Simulation summary

HSE run on tetragonal InY5 (P4/mmm) finished: conventional cell volume (Z = 1) = 188.8 Å³, volume per atom = 31.46 Å³
GGA-PBEsol run on tetragonal ZrBa2Te4 (I4/mmm) finished: conventional cell volume = 523.3 Å³, number of formula units Z = 2, volume per atom = 37.38 Å³
MACE-MPA-0 (machine-learned potential) run on trigonal Al2Zn2MgCa (P-3m1) finished: conventional cell volume (Z = 1) = 120.9 Å³
GGA-PBE run on tetragonal RuTiSr2O6 (P4/mmm) finished: conventional cell volume (Z = 1) = 123.6 Å³
LDA run on orthorhombic Cd2Mg2SeTe3 (Amm2) finished: conventional cell volume (16 atoms) = 493.3 Å³
revTPSS run on CaRh2As2 (I4/mmm) finished: conventional cell volume = 176.2 Å³, number of atoms in the cell = 10
r²SCAN run on monoclinic Mo8NbTa2 (C2/m) finished: conventional cell volume = 356.4 Å³, number of atoms in the cell = 22
GGA-PBEsol run on MgPd2Zn (Pm-3m) finished: conventional cell volume = 232.5 Å³, number of formula units Z = 4
LDA run on tetragonal CdTl (P4/mmm) finished: conventional cell volume = 47.30 Å³, number of formula units Z = 1
GGA-PBEsol run on chalcopyrite CaGeN2 finished: conventional cell volume = 208.5 Å³, number of atoms in the cell = 16
AM05 run on wurtzite SiGe finished: conventional cell volume = 86.66 Å³, number of formula units Z = 2
r²SCAN run on BaO (P4/nmm) finished: conventional cell volume (Z = 2) = 73.84 Å³, volume per atom = 18.46 Å³